First-principles data

When monoclinic LiAsSe2 (space group Cc, #9) is calculated with r2SCAN (remark: signs depend on the cell's orientation), the r33^ion is -7.99 pm/V, the r23^ion is 7.65 pm/V, the r31^ion is 4.24 pm/V, the r51^ion is -3.05 pm/V, the r53^ion is 3.71 pm/V and the r13^ion is -1.47 pm/V.